With r2SCAN+rVV10 with HSE06 band edges, we obtain for Te on the Cd site (Te(Cd)) in ordered CdTe0.75S0.25 [Pmm2, No. 25] (1a (0, 0, 0)) a (2+/+) defect level above the top of the valence band of 0.21 eV, a (2+/+) defect level below the bottom of the conduction band of 1.14 eV, a (+/0) defect level above the top of the valence band of 0.56 eV, a (+/0) defect level below the bottom of the conduction band of 0.79 eV, a (0/-) defect level above the top of the valence band of 1.25 eV and a (0/-) defect level below the bottom of the conduction band of 0.10 eV. With r2SCAN with HSE06 band edges, we obtain for an interstitial H atom (H(i)) in HgBeS2 [Pna2_1, No. 33] (remark: further charges may be stable) a (+/-) defect level above the top of the valence band of 2.19 eV and a (+/-) defect level below the bottom of the conduction band of 0.38 eV. With hybrid DFT (HSE06), we obtain for a S monovacancy (V(S)) in ordered AgAlSe0.5S1.5 [C2, No. 5] (multiplicity 4, Wyckoff letter c, fractional position 0.25, 0.27, 0.7) a (2+/0) defect level above the top of the valence band of 1.01 eV, a (2+/0) defect level below the bottom of the conduction band of 1.91 eV, a (0/-) defect level above the top of the valence band of 2.51 eV and a (0/-) defect level below the bottom of the conduction band of 0.41 eV. Calculations on a C-for-P substitution (C(P)) in Ag2Cd3P10 [R3m, No. 160] (3a (0, 0, 0.53)) with r2SCAN with HSE06 band edges yield a (0/-) defect level above the top of the valence band of 0.19 eV and a (0/-) defect level below the bottom of the conduction band of 1.33 eV. Calculations on an interstitial Cu atom (Cu(i)) in tetrabasic lead sulfate (4BS) with hybrid DFT (HSE06) yield a (2+/+) defect level above the top of the valence band of 0.83 eV, a (2+/+) defect level below the bottom of the conduction band of 2.61 eV, a (+/0) defect level above the top of the valence band of 2.87 eV, a (+/0) defect level below the bottom of the conduction band of 0.57 eV, a (0/-) defect level above the top of the valence band of 2.90 eV and a (0/-) defect level below the bottom of the conduction band of 0.55 eV. With r2SCAN with HSE06 band edges, we obtain for a Cl-for-O substitution (Cl(O)) in dicalcium aluminate (Ca2Al2O5) [Fmmm, No. 69] (crystallographic site 16n, (x, y, z) = (0.22, 0, 0.11)) (remark: further charges may be stable) a (+/-) defect level above the top of the valence band of 4.79 eV and a (+/-) defect level below the bottom of the conduction band of 0.37 eV. With PBE0, we obtain for a Mg-for-Si substitution (Mg(Si)) in alpha-quartz silicon dioxide [P3_221, No. 154] (remark: the host may rearrange around Mg_Si(0)) a (0/-) defect level above the top of the valence band of 2.54 eV. Calculations on a F monovacancy (V(F)) in alpha-calcium fluoride with DD-RSH-CAM yield a (+/0) defect level above the top of the valence band of 10.43 eV, a (+/0) defect level below the bottom of the conduction band of 2.91 eV, a (0/-) defect level above the top of the valence band of 11.44 eV and a (0/-) defect level below the bottom of the conduction band of 1.91 eV. With hybrid DFT (HSE06), we obtain for a Co-for-Mg substitution (Co(Mg)) in BaSr2MgSi2O8 [P-3m1, No. 164] (remark: further charges may be stable) a (+/0) defect level above the top of the valence band of 1.06 eV, a (+/0) defect level below the bottom of the conduction band of 5.60 eV, a (0/-) defect level above the top of the valence band of 4.84 eV and a (0/-) defect level below the bottom of the conduction band of 1.83 eV. With hybrid DFT (HSE06), we obtain for a N monovacancy (V(N)) in beta-silicon nitride a (3+/+) defect level above the top of the valence band of 0.55 eV, a (3+/+) defect level below the bottom of the conduction band of 5.22 eV, a (+/0) defect level above the top of the valence band of 2.85 eV, a (+/0) defect level below the bottom of the conduction band of 2.93 eV, a (0/-) defect level above the top of the valence band of 3.01 eV and a (0/-) defect level below the bottom of the conduction band of 2.77 eV. With r2SCAN+rVV10 with HSE06 band edges, we obtain for a C-for-Bi substitution (C(Bi)) in LaMg3Bi3 [R-3, No. 148] a (0/-) defect level above the top of the valence band of 0.01 eV and a (0/-) defect level below the bottom of the conduction band of 1.03 eV. With r2SCAN with HSE06 band edges, we obtain for a Ni-for-Ti substitution (Ni(Ti)) in titania(B) [C2/m, No. 12] (Wyckoff 4i, at 0.1 0 0.21 in direct coordinates) a (0/-) defect level above the top of the valence band of 1.84 eV, a (0/-) defect level below the bottom of the conduction band of 2.54 eV, a (-/2-) defect level above the top of the valence band of 2.09 eV and a (-/2-) defect level below the bottom of the conduction band of 2.29 eV.